Simulation summary

r²SCAN+rVV10 gives Pnma Ni2Si(001) on Fm-3m Pt(111) a work of separation of 4.51 J/m², a shortest distance across of 2.31 Å and a contact potential of -0.824 eV.
r²SCAN+D4 predicts that Nb2WSe2S4 [Cm, #8] has a largest atomic moment of 0.09 μB, a magnetisation of 0.03 T and a size of the spin polarisation at Fermi level of 23 %.
HSE06 gives H_i at the TiC(111)/4H-SiC(0001) interface (3.05×10¹⁴ per cm²) (remark: a nearly equal site gives another shift; the cell has a built-in field; a lone dopant may differ; an idealized interface; the same calculation in r2SCAN failed its lab check on Si and Ge) an electron barrier of 1.20 eV and a hole barrier of 1.94 eV.
vdW-DF-C09 predicts that a neutral Rh vacancy (site 5 of 5) in CrFeRh14 [P4/mmm] (32-atom cell, from the pure elements) (remark: doubtful: it includes the strain energy of another functional's geometry) has a formation energy of 2.57 eV.
r²SCAN+rVV10 shifted to the HSE06 gap predicts that Sr2GaSbSe5 [Cmc2_1, #36] has a refractive index at long wavelengths of 2.85, an electronic permittivity of 8.14, a refractive index at 589 nm of 3.34, a birefringence at long wavelengths of 0.162, a birefringence at 589 nm of 0.320 and an onset of direct absorption at 1 per μm of 1.99 eV.
PBEsol gives MgTa2S4 [Imm2, #44] a volume of 18.0 Å³/atom.
r2SCAN gives Gd3CO2 [Immm] a formation energy of -2.28 eV/atom.
r2SCAN gives SnNb3S6 [P6322] a volume of 21.3 Å³/atom.
r2SCAN predicts that ZrPt2Cu [P4/mmm, #123] has a mean Bader basin volume (Zr) of 11.9 Å³, a mean Bader basin volume (Pt) of 20.3 Å³ and a mean Bader basin volume (Cu) of 11.7 Å³.
r²SCAN+rVV10 gives Bi2O2ICl [P4/nmm, #129] (temperature: 300) a lattice thermal conductivity in r2SCAN with dispersion forces at 300 K in the best direction of 3.7 W/(m K), a mean lattice thermal conductivity with one isotope of each element at 300 K by the Boltzmann equation in r2SCAN of 2.70 W/(m K), a share of the heat-carrying phonons' scattering that is by four-phonon collisions at 300 K by the Boltzmann equation in r2SCAN of 12.0 %, a free path beyond which half of the heat is carried at 300 K by the Boltzmann equation in r2SCAN of 14.7 nm, a lattice thermal conductivity along a at 300 K by the Boltzmann equation in r2SCAN of 3.74 W/(m K) and a lattice thermal conductivity along b at 300 K by the Boltzmann equation in r2SCAN of 3.74 W/(m K).
r²SCAN+rVV10 shifted to the HSE06 gap gives NaGeBr3 [R3c, #161] a refractive index at 589 nm (across c) of 2.25 and a refractive index at 589 nm (along c) of 2.23.
r2SCAN gives MnIrCuGa [F-43m, #216] a plasma frequency of 4.42 eV, a rms Fermi velocity of 5.81 ×10⁵ m/s and a resistivity times mean free path of 15.4 ×10⁻¹⁶ Ω m².
BEEF-vdW gives Sn2Pt2S6TeSe [Cm, #8] a mean electron effective mass of 0.67 m_e.
PET-OMat-S (machine-learned potential) predicts that La3Ag [P4/mmm, #123] has a lowest optical phonon at the zone centre (negative if imaginary) of 45.84 cm⁻¹.
HSE06 with spin–orbit coupling predicts that holes in V2Mo2O11 [R-3m] has a Seebeck coefficient at 600 K (doping 1e+18 per cm³) of 814 μV/K, a Seebeck coefficient at 600 K (doping 1e+19 per cm³) of 616 μV/K, a Seebeck coefficient at 600 K (doping 1e+20 per cm³) of 418 μV/K and a Seebeck coefficient at 600 K (doping 1e+21 per cm³) of 226 μV/K.
r²SCAN+rVV10 predicts that Y4Sb2AsTe [P2/m, #10] has a states at Fermi level with spin-orbit coupling of 0.23 per eV per atom.
r2SCAN predicts that La3Pd2Ga9 [Immm, #71] has an electrons per atom (filled shells, Ga 4s) of 1.0, a band centre from the Fermi level (filled shells, Ga 4s) of -6.72 eV, an electrons per atom (filled shells, Ga 4p) of 2.0 and a band centre from the Fermi level (filled shells, Ga 4p) of -3.16 eV.
r²SCAN+rVV10 predicts that Sn2SiTe6 [Cm, #8] has a density of 5.95 g/cm³, an energy above competing phases of 16 meV/atom, a cohesive energy of 3.13 eV/atom and a states at Fermi level of 0.34 per eV per atom.
r2SCAN predicts that Sc2Zr2N3 [C2/m, #12] has an interband ε2 (0.5 eV) of 45, an interband ε2 (0.75 eV) of 31, an interband ε2 (1 eV) of 21, an interband ε2 (1.25 eV) of 16, an interband ε2 (1.5 eV) of 16 and an interband ε2 (2 eV) of 15.
r²SCAN with HSE06's shift gives melt-quenched amorphous Zn0.74In0.26O1.13 (remark: a learned potential made the glass) a refractive index at 633 nm of 2.146.
r2SCAN gives a dilute Si impurity in Sr2Cu2O5 [Pbam, #55] (remark: it replaces Cu) a heat of solution at saturation of 1.18 eV and a change of volume of 8.6 Å³ per solute atom.
r2SCAN gives Sc2Mo3O12 [Pbcn] a field gradient Vzz (Sc) of 0.42 ×10²¹ V/m², a field gradient's asymmetry (Sc) of 0.28, a quadrupole coupling size (Sc) of 2.25 MHz and a highest NQR line (Sc) of 0.479 MHz.
r²SCAN+rVV10 gives Hg(PF6)Br [P1, #1] a mean Bader charge (Hg) of 1.02 e, a mean Bader charge (P) of 3.99 e, a mean Bader charge (Br) of -0.14 e and a mean Bader charge (F) of -0.81 e.
PBE0 predicts that the Ta_Hf defect in ferroelectric orthorhombic hafnium oxide (remark: some electrons of Ta_Hf(-3) may be the host's own; some electrons of Ta_Hf(-4) may be the host's own) has a transition level above valence band (-3/-4) of 5.92 eV.